Computed values

| Formula | Symmetry | Functional | Remark | Result |
|---|---|---|---|---|
| niobium trisulphide-I | - | r2SCAN + spin-orbit coupling | The undoped crystal's own electrons and holes change the coefficient by 10 μV/K or more up to 10¹⁹ per cm³ at 600 K and up to 10²⁰ at 900 K, and the second set's often at heavier doping and lower temperature too. Those values, of which some even have their sign reversed, hang on the gap, and on giving electrons and holes the same relaxation time. r2SCAN usually makes a gap too narrow. HSE06 gives these bands a gap of 1.09 eV | undoped conductivity over relaxation time (300 K) 0.00066 ×10¹⁸ per Ω m s; undoped conductivity over relaxation time (600 K) 0.15 ×10¹⁸ per Ω m s; undoped conductivity over relaxation time (900 K) 1.2 ×10¹⁸ per Ω m s |
| YAuGe | P6_3mc | HSE06 + spin-orbit coupling | - | undoped conductivity over relaxation time (a, 300 K) 36 ×10¹⁸ per Ω m s; undoped conductivity over relaxation time (a, 600 K) 41 ×10¹⁸ per Ω m s; undoped conductivity over relaxation time (a, 900 K) 47 ×10¹⁸ per Ω m s; undoped conductivity over relaxation time (c, 300 K) 14 ×10¹⁸ per Ω m s; undoped conductivity over relaxation time (c, 600 K) 16 ×10¹⁸ per Ω m s; undoped conductivity over relaxation time (c, 900 K) 21 ×10¹⁸ per Ω m s |